1. InRhO3(100) slab in Pnma, terminated by 2 O, with InO beneath, from the bulk band edges: DFT-r2SCAN surface EA 4.09 eV
2. KLuS2(10-11) slab in R-3m, terminated by half a layer of K, with S beneath, from the bulk band edges: DFT-HSE06 surface EA 1.63 eV
3. orthorhombic BaNb2O6(001) slab in C222_1, terminated by half a layer of Ba2O2, with 3 O beneath, from the bulk band edges: DFT-HSE06 surface EA 2.08 eV
4. SiSn in C2, (100) surface, 3.8 Å film, hydrogen-capped: DFT-PBEsol surface EA 2.79 eV
5. Sr5CaTe6(10-1) slab in C2/m, Sr5CaTe6-terminated, with Sr5CaTe6 beneath, from the bulk band edges: DFT-HSE06 surface EA 2.45 eV
6. K2CuIrH6(11-20) slab in P-3m1, 5.6 Å slab: HSEsol surface EA 1.33 eV
7. Ga2GeO5(001) slab in Cmcm, 14.4 Å slab: DFT-HSE06 surface EA 3.61 eV
8. Ba2CaCu2HgO6 in P4/mmm, (103) surface, ending in O over O and Ba, from the bulk band edges: DFT-r2SCAN surface EA 3.70 eV
9. MgHgZn2S4(110) slab in I-42m, MgHgS2-terminated, with Zn2S2 beneath, from the bulk band edges: DFT-HSE06 surface EA 3.93 eV
10. Sn2Ge3SeTe4(100) slab in Imm2, 8.4 Å slab: DFT-HSE06 surface EA 4.06 eV
11. Na2PdH6 in Fm-3m, (111) surface, 8.3 Å film: WC surface EA 2.42 eV
12. C7H8BNO2(010) slab in P2_12_12_1, terminated by H (out of H2N), with 2 H (out of H2O), C (out of CH), C2H (out of C3H2), O, CH (out of C3H2), H (out of CH), 2 C, B, H, O (out of H2O), HN (out of H2N) and C beneath, from the bulk band edges: DFT-HSE06 surface EA 1.76 eV
13. SmEr3S6(30-1) slab in P2_1/m, S-terminated, with 2 S, S and 2 S beneath, from the bulk band edges: DFT-r2SCAN (remark: 4f levels left out) surface EA 5.04 eV
14. Ca2Ta2O7 in Fd-3m, (110) surface, ending in half a plane of O over half a plane of CaTa, half a plane of O and CaTaO3, from the bulk band edges: DFT-r2SCAN surface EA 2.75 eV
15. BiTeSe(001) slab in C2/m, BiTe-terminated, with Se beneath, from the bulk band edges: r2SCAN+rVV10 surface EA 4.33 eV
16. Mg4CdS5(10-10) slab in P3m1, Mg3Cd2S5-terminated, with Mg5S5 beneath, from the bulk band edges: DFT-HSE06 surface EA 3.42 eV